DFT results

Formula & Symmetry & Case & observed & Theory & Remark & Result \\
\hline
(110)-oriented zinc-blende ZnO surface & - & outermost layer ZnO, subsurface ZnO, from the bulk band edges & ZnO (P63mc): surface ionisation energy = 7.82 eV (photoemission threshold) & hybrid DFT (HSE06) & - & surface ionisation energy 6.96 eV \\
(010)-oriented K$_{2}$LiAlP$_{2}$ surface & Ibam, No. 72 & outermost layer K, subsurface P, from the bulk band edges & - & DFT (r2SCAN) & The ionisation energy lies outside the usual range, so it may be wrong & surface EA -0.49 eV \\
InTa0.75Nb0.25O4 & P2/c & random alloy & - & DFT (r2SCAN) & - & mean separation between nearest-neighbor tantalum and oxygen atoms 2.00 Å; mean separation between nearest-neighbor niobium and oxygen atoms 2.01 Å \\
InAlO$_{3}$ & R$\bar{3}$, No. 148 & - & - & DFT-PBEsol & - & K$_{0}$ 199 GPa \\
NaLi$_{2}$AsO$_{4}$ & Pmn2$_{1}$, No. 31 & - & - & DFT (r2SCAN) & - & theoretical band-gap energy 4.94 eV \\
CeRhSi$_{3}$ & I4mm, No. 107 & - & - & DFT (r2SCAN) & - & PDOS(E$_{F}$) of cerium 5d orbitals per eV per atom of Ce 0.25; PDOS(E$_{F}$) of cerium 4f orbitals per eV per atom of Ce 0.87; PDOS(E$_{F}$) of rhodium 4d orbitals per eV per atom of Rh 0.22; PDOS(E$_{F}$) of silicon 3p orbitals per eV per atom of Si 0.16 \\
SrMgSn$_{2}$Se$_{4}$ & Cmmm, No. 65 & (100) plane strained biaxially by +1.5% & - & DFT-PBEsol & - & R at 589 nm 51.33 %; n(589 nm) 3.429; absorption index k at 589 nm 2.926; n(193 nm) 1.462; absorption index k at 193 nm 1.985 \\
wurtzite AlN & P63mc & Ca on Al's site next to Ge on Al's site & - & DFT (r2SCAN) & - & (+2/+1) level relative to the valence band maximum -0.32 eV; (+1/0) level relative to the valence band maximum 0.20 eV; (0/−2) level relative to the valence band maximum 4.52 eV \\